Computed values

Formula; Symmetry; Case; Method; Remark; Result
C28H36S2; P-1; -; r2SCAN+rVV10; -; "n-type DOS effective mass 4.8 m_e; effective DOS N_c (T = 300 K) 2.7e+20 cm⁻³; energy separation between the two lowest conduction bands 0.19 eV; hole mass 4.3 m_e; m_h* (DOS) 6.4 m_e; effective density of states in the valence band at 300 K 4e+20 cm⁻³"
β-AlIn0.25Ga0.75O3–β-Ga2O3 heterointerface grown on β-AlIn0.25Ga0.75O3(010); -; -; a dielectric-dependent hybrid with spin–orbit coupling; this method failed a lab check: barrier for holes; VBM of β-AlIn0.25Ga0.75O3 relative to β-Ga2O3 -0.061 eV
CsCuVCl6; C2, #5; -; HSE06; -; theoretical smallest direct band-gap energy E_g,dir 2.60 eV
BaYAgSe3; P21/m, #11; (10-1) slab, terminated by Ba over Se; r2SCAN+rVV10; -; E_surf 0.76 J/m^2
Hf6NO; R-3, #148; V(N)^{0}, 32-atom host supercell, chemical potentials taken from the elemental phases; PBEsol; -; formation enthalpy 3.96 eV
TlErCr2O8; P-3m1; -; r2SCAN; -; "Tl 6s PDOS per atom integrated over occupied states 1.9; occupied Tl 6s band center relative to the valence band maximum -1.70 eV; Tl 6p PDOS per atom integrated over occupied states 0.4; occupied Tl 6p band center relative to the valence band maximum -2.60 eV; Er 5d PDOS per atom integrated over occupied states 1.1; occupied Er 5d band center relative to the valence band maximum -2.84 eV"
Cu3Ag; P4/nmm; -; r2SCAN; -; energy below which phonons contribute half of the electrical resistivity at 77 K 12 meV
CdZn7S5Se3; P3m1, #156; -; r2SCAN; -; V/N 21.5 A^3/atom
Y4RuSn; C2/c, #15; -; r2SCAN; -; net magnetic moment μ 0.10 μB per atom
Fe3Co3Ga2; Pmmm; -; r2SCAN; -; "volume-normalized absorption cross section of a small nanosphere in water (400–700 nm) 15 μm²/μm³; volume-normalized absorption cross section of a small nanosphere in water (700–1350 nm) 5.3 μm²/μm³"
K2Cu2Cl7; P-1, #2; -; r2SCAN+rVV10; -; "E_hull 60 meV per atom; cohesive energy per atom 3.01 eV atom⁻¹; ρ 2.88 g cm⁻³"
Mg2Cd3TeS4; Cm, #8; -; r2SCAN+rVV10; -; K_0 56 GPa
CuMnVS4; Imma, #74; -; r2SCAN; -; "plasma frequency 1.29 eV; Fermi velocity v_F (rms) 1.89 ×10⁵ m/s; ρ_0 × λ 61.2 ×10⁻¹⁶ Ω m²; smallest intraband plasma frequency 1.15 eV; largest principal plasma frequency 1.46 eV; resistivity × MFP along the best axis 54.0 ×10⁻¹⁶ Ω m²"
SrYCuSe3; Cmcm, #63; -; HSE06; -; "electronic part of the relative permittivity (ε_el) 6.31; refr. index 2.51; linear birefringence 0.146; electronic zero-frequency reflectivity R(0) 0.185; α_el 22.4 Å³ per formula unit"
CaF2(110)/monoclinic Al2O3(100) interface; -; -; r2SCAN+rVV10; -; "work of separation 0.995 J/m^2; shortest distance across the interface 1.86 Å; interfacial dipole -1.72 eV"
Rb6Si2O7; P21/c, #14; -; r2SCAN shifted to the HSE06 gap; -; "static index of refraction (electronic only) 1.61; electronic part of the relative permittivity (ε_el) 2.58; real refractive index (589 nm) 1.62; static electronic birefringence 0.005; Δn at 589 nm 0.006; Abbe no. 55"
Na3Mo(PO4)2; P-3m1, #164; -; r2SCAN+U; -; maximum sphere-projected spin moment 1.74 μB
CsAuZnSe2; C2/m, #12; V(Zn)^{0}, 30-atom host supercell; r2SCAN; doubtful: the moment doesn't fit the electron count, so bands are partly filled on this k-mesh; "net spin magnetisation per cell 1.511 μB; maximum local spin moment 0.206 μB"
MgHfN2; R-3m, #166; at 300 kelvin; r2SCAN; -; "lattice thermal conductivity (k_L) 18 W/(m·K); κ_lat without phonon-isotope scattering 19 W/(m·K); polycrystalline lattice thermal conductivity (100 nm grain size) 11 W/(m·K); lattice component of thermal diffusivity 6.5 mm²/s; C_V 2.81 MJ/(m³ K); heat-capacity-weighted phonon–phonon linewidth in per cent of frequency 1.9"
P-3m1 MgBe2N2(0001) on Pnma LaInO3(110); -; -; r2SCAN+rVV10 with HSE06 band edges; -; "VBM of MgBe2N2 relative to LaInO3 1.96 eV; CBM of MgBe2N2 relative to LaInO3 3.04 eV"
Al(110)/MgGeP2(100) interface, coincidence cell 3; -; -; r2SCAN+rVV10; this method failed a lab check: work of separation; work of separation 1.41 J/m^2
GaPOS3; P1, #1; [001] axis strained uniaxially by -1.2%; GW (G0W0@HSE06); -; theoretical E_gap 5.17 eV
CaGeF; R-3m, #166; at 600 kelvin; r2SCAN; -; "third-order anharmonic force in classically sampled thermal configurations as a percent of the harmonic force 27; four-phonon scattering as a percentage of all scattering of heat-carrying phonons 13; percentage contribution of tunneling to thermal conductivity 17"
Na3AsS3; P213; Se on As's site, in the growth that favours it most; r2SCAN with HSE06 band edges; further charges may be stable; formation energy for E_F in the middle of the band gap 0.76 eV
Sr3NAt3; C2/m, #12; -; r2SCAN+rVV10; -; V/N 37.5 A^3/atom
LiAgAl2S4; I-4, #82; -; HSE06; without LO-TO splitting; top zone-centre optical mode 442 cm⁻¹
AgSnSeF; P4/nmm; -; r2SCAN; -; ΔH_f -0.98 eV atom⁻¹
MgTeO4; P21/c, #14; -; r2SCANh; -; ΔH_f -1.77 eV atom⁻¹
Sc2W3O12; Pbcn; -; r2SCAN; -; "elastic stiffness C11 51.5 GPa; elastic stiffness C12 6.5 GPa; elastic stiffness C13 2.1 GPa; elastic stiffness C22 95.5 GPa; elastic stiffness C23 45.9 GPa; elastic stiffness C33 92.7 GPa"
Cd5ZnSeS3Te2; Cm, #8; -3% biaxial strain parallel to (010); PET-OMAD-S (machine-learned potential); -; lowest zone-center optical phonon frequency (negative if imaginary) 30.38 cm⁻¹
CaNiPN; P4/nmm, #129; (100) slab, film thickness 10.9 Å; PBEsol; -; E_surf 1.41 J/m^2
Ti6C3N2; C2/m, #12; -; r2SCAN; -; V/N 10.8 A^3/atom